First-principles data

| formula | space group | theory | result |
|---|---|---|---|
| ordered Ba1.5Ca0.5Hg | P4/mmm, tetragonal | r²SCAN | density 5.62 g/cm³; energy above competing phases 37 meV/atom; cohesive energy 1.92 eV/atom; states at Fermi level 0.99 per eV per atom |
| HfZrCO | P3m1, trigonal | PBEsol | resistivity times mean free path, ρλ (mean over directions) 21.50 10⁻¹⁶ Ω m²; resistivity times mean free path, ρλ (in the basal plane) 31.07 10⁻¹⁶ Ω m²; resistivity times mean free path, ρλ (along c) 13.31 10⁻¹⁶ Ω m²; Poisson's ratio (Hill average) 0.252; longitudinal speed of sound in a polycrystal 6.194 km/s; transverse speed of sound in a polycrystal 3.566 km/s |